Crystal, Space group, Functional, Result
trigonal GaSiSe3, "P-31m, #162", r²SCAN+rVV10, m_e* (∥ ab) 0.24 m_e; conduction-band effective mass along c 0.33 m_e
Ti4GeC3 MAX phase, -, DFT (r2SCAN), total e–ph coupling constant 0.30; Σλ_ν/λ for the three lowest phonon branches (ν = 1–3) 14 %; superconducting transition temperature 0.00 K; anisotropic superconducting transition temperature 0.00 K; γ (with electron-phonon mass enhancement) 7.7 mJ/(K² mol of formula units); spin-summed density of states at the Fermi energy 0.32 per eV per atom